Calculated properties

Ca2MgNi16 (R3m)
functional: r2SCAN meta-GGA
elastic constant (C11): 250 GPa
elastic constant (C12): 92.3 GPa
elastic constant (C13): 87.4 GPa
elastic constant (C33): 278 GPa
elastic constant (C44): 67.7 GPa
elastic constant (C14): -3.5 GPa